Simulation summary

| compound | space group | theory | first-neighbor distance r(Mg–Cu) [Å] | closest Mg–Mg contact distance [Å] | first-neighbor distance r(Mg–Zr) [Å] |
|---|---|---|---|---|---|
| intermetallic Mg14ZrCu | Amm2 | r²SCAN | 2.86 | 2.94 | 3.04 |